## NaCuCO3 (Pnma)
HSE results
computed band gap: 3.18 eV